r2SCAN run on InZnTiZr in P4mm finished: unit cell volume (4 atoms) = 75.08 Å³
r²SCAN+D3(BJ) run on ZrSn3S3Se5 in Cm finished: cell volume V = 600.4 Å³, number of atoms in the cell = 24, volume per atom = 25.02 Å³
r2SCAN run on Pd6HfLa in P4/mmm finished: cell volume (Z = 1) = 137.0 Å³, volume per atom = 17.13 Å³
HSE06 run on IrV4 in C2/m finished: unit-cell volume (10 atoms) = 131.1 Å³, volume per atom = 13.11 Å³